## Zn3MgSe3Te (space group Amm2, no. 38)
PBEsol+D3(BJ) results
conduction-band effective mass: 0.11 m0

## L12 Au3Ni (space group Pm-3m)
LDA results
remark: doubtful
density of states within about 0.2 eV of the Fermi energy: 0.720 states/eV per atom
⟨v_F⟩: 4.539 10⁵ m/s

## ZnAgRuV (space group F-43m, no. 216)
optB88-vdW results
density of states within about 0.2 eV of the Fermi energy: 0.938 states/eV per atom
⟨v_F⟩: 2.833 10⁵ m/s
spin polarization near E_F: 25.73 %
maximum spin magnetic moment on a single atom: 1.251 Bohr magnetons

## Mg4HfN4 (space group Pbcn), no spin
r2SCAN results
formation energy from the elements: -1.00 eV per atom

## full-Heusler Co2MnGe
PET-OMat-S (machine-learned potential) results
lowest ω_opt(Γ) (< 0 if imaginary): 214.0 cm^-1

## C16H14MnN8 (space group P2_1/c, no. 14)
r2SCAN+rVV10 results
V/N: 10.6 A^3/atom

## Cd3MgS2Se2 (space group R3m, no. 160), (0001) plane strained biaxially by +1%
PBEsol results
V/N: 20.7 A^3/atom

## SnBiSbO6 (space group P312, no. 149), Ni dopant on a Sn site
r2SCAN with HSE06 band edges results
remark: further charges may be stable
E_ZPL (electron capture, initial charge -1): 2.07 eV
structural relaxation energy after a defect of charge -1 captures an electron: 1.03 eV
mean phonon energy E_ph for capture of an electron by the -1 charge state: 61 meV
lower bound on the electron–phonon coupling strength (Huang–Rhys S) for electron capture at defect charge -1: 16.9
classical activation energy for non-radiative electron capture by a centre of charge -1: 0.26 eV
emission maximum assuming radiative electron capture by a center of charge -1: 1.04 eV

## CrSbBi (space group C2/m), on the lattice of MoSbBi
optB88-vdW results
density of states within about 0.2 eV of the Fermi energy: 0.762 states/eV per atom

## SnRbCsCl6 (space group P312, no. 149)
r2SCAN+rVV10 results
density-of-states mass of conduction electrons: 1.1 m0
conduction band effective density of states N_c at 300 K: 3.1e+19 cm^-3
energy separation to the next conduction band: 2.90 eV
hole effective mass m_h*: 29 m0
hole DOS mass m_dh: 25 m0
hole effective density of states (Nv) at 300 K: 3.1e+21 cm^-3

## WNbTa4 (space group C2/m, no. 12)
r2SCAN results
density of states within about 0.2 eV of the Fermi energy: 1.100 states/eV per atom

## TaFeO4 (space group Pnc2, no. 30)
r2SCAN+U results
modulus of the Fe atomic spin moment with SO coupling: 4.00 Bohr magnetons

## Ti2FeO5 (space group C2/c, no. 15)
r2SCAN+U results
distance between the nearest titanium and oxygen atoms: 1.82 angstrom
distance between the nearest iron and oxygen atoms: 2.08 angstrom

## Mg5Zn (space group P4/mmm)
r2SCAN results
remark: metallic, and in good metals electrons carry most of the heat
K/μ: 2.88
longitudinal acoustic velocity: 5.05 km s⁻¹
shear wave velocity: 2.46 km s⁻¹
average elastic wave velocity v_m: 2.76 km s⁻¹
Debye temperature θ_D: 299 K
amorphous limit of the lattice thermal conductivity: 0.73 W/m·K

## SnSr2 (space group Pnma, no. 62)
r2SCAN shifted to the HSE06 gap results
refractive index extrapolated to infinite wavelength: 3.70
electronic dielectric constant: 13.7
index of refraction n for 589 nm light: 4.05
Δn (long-wavelength limit): 0.060
Δn(589 nm): 0.834
threshold energy for direct absorption of 1 per micrometer: 0.82 eV

## Cs5Se2I (space group I4/mcm, no. 140)
r2SCAN+rVV10 results
V/N: 45.5 A^3/atom